CeNi2Si2 [I4/mmm], (102) surface plane; r2SCAN; γ_surf 1.6 J m⁻²
Nb2Ru6B [Fm-3m], (111) surface plane, 18.2-Å-thick slab; r²SCAN+D3(BJ)-ATM; γ_surf 3.1 J m⁻²